Calculated properties

Within r²SCAN, La2Ag6Zn [P-3m1] is found to have a Drude plasma energy ħΩ_p of 4.21 eV, a root mean square (RMS) electron velocity on the Fermi surface of 4.89 ×10⁵ m/s, a resistivity–mean free path product (ρλ) of 14.7 ×10⁻¹⁶ Ω m², a min. plasma freq. of 4.11 eV, an ωp,max of 4.41 eV and a product of resistivity and electron mean free path along the most favourable axis of 13.7 ×10⁻¹⁶ Ω m². Within r2SCAN+SOC, LaAg3Se3 [R-3] is found to have a thermopower S (undoped, T = 900 K) of -537 μV/K.